Simulation summary

Task: estimate the HSE06 + spin-orbit coupling result for Ba2Mg2As3 in No. 12.
Answer: intrinsic carrier concentration n_i at T = 600 K 2e+16 cm⁻³ and intrinsic carrier concentration n_i at T = 900 K 6.3e+17 cm⁻³

Q: What does HSE06 + spin-orbit coupling give for tetragonal indium monotelluride in No. 140?
A: The intrinsic carrier concentration n_i at T = 300 K is 5.4e+17 cm⁻³, the intrinsic carrier concentration n_i at T = 600 K is 6.6e+18 cm⁻³ and the intrinsic carrier concentration n_i at T = 900 K is 2e+19 cm⁻³.

Task: estimate the HSE06 + spin-orbit coupling result for Bi2OS2 in No. 129.
Answer: intrinsic carrier concentration n_i at T = 300 K 1.6e+14 cm⁻³, intrinsic carrier concentration n_i at T = 600 K 1.6e+17 cm⁻³ and intrinsic carrier concentration n_i at T = 900 K 2e+18 cm⁻³

Q: What does HSE06 + spin-orbit coupling give for barium triselenide in No. 113?
A: The intrinsic carrier concentration n_i at T = 900 K is 2.2e+15 cm⁻³.

Q: What does r2SCAN + spin-orbit coupling give for HgCd2Te3 in No. 9 (remark: The undoped crystal's own electrons and holes change the coefficient by 10 μV/K or more up to 10¹⁸ per cm³ at 600 K and up to 10¹⁹ at 900 K, and the second set's often at heavier doping and lower temperature too. Those values, of which some even have their sign reversed, hang on the gap, and on giving electrons and holes the same relaxation time. r2SCAN usually makes a gap too narrow. HSE06 gives these bands a gap of 0.72 eV)?
A: The intrinsic carrier concentration n_i at T = 300 K is 1.2e+15 cm⁻³, the intrinsic carrier concentration n_i at T = 600 K is 1.6e+17 cm⁻³ and the intrinsic carrier concentration n_i at T = 900 K is 1.1e+18 cm⁻³.

Q: What does HSE06 + spin-orbit coupling give for scandium(III) sulfide in No. 12?
A: The intrinsic carrier concentration n_i at T = 900 K is 7.7e+14 cm⁻³.

Task: estimate the r2SCAN + spin-orbit coupling result for CuSnSeF in No. 129 (remark: The undoped crystal's own electrons and holes change the coefficient by 10 μV/K or more up to 10¹⁸ per cm³ at 600 K and up to 10¹⁹ at 900 K, and the second set's often at heavier doping and lower temperature too. Those values, of which some even have their sign reversed, hang on the gap, and on giving electrons and holes the same relaxation time. r2SCAN usually makes a gap too narrow. HSE06 gives these bands a gap of 1.23 eV).
Answer: intrinsic carrier concentration n_i at T = 600 K 1.1e+17 cm⁻³ and intrinsic carrier concentration n_i at T = 900 K 2.5e+18 cm⁻³

Q: What does r2SCAN + spin-orbit coupling give for SrSnOTe in No. 62?
A: The intrinsic carrier concentration n_i at T = 600 K is 6e+14 cm⁻³ and the intrinsic carrier concentration n_i at T = 900 K is 6.4e+16 cm⁻³.